Computed values

Q: What does DFT (r2SCAN) give for Zr8Co2Zn [C2/m]?
A: The free-carrier plasma energy without interband screening is 2.44 eV, the smallest eigenvalue of the unscreened plasma frequency tensor is 2.06 eV, the energy of the lowest-lying plasmon is 15.83 eV, the solar-weighted absorptance of an optically thick sample is 41 %, the visible transmittance T_vis at a film thickness of 10 nm is 18 % and the width of the hyperbolic region is 0.00 eV.

Q: What does DFT (r2SCAN) give for inverse Heusler RuFe2Si?
A: The free-carrier plasma energy without interband screening is 4.72 eV, the energy of the lowest-lying plasmon is 20.78 eV, the solar-weighted absorptance of an optically thick sample is 44 %, the visible transmittance T_vis at a film thickness of 10 nm is 14 % and the mean imaginary part of the interband dielectric function from 800 to 2500 nm is 21.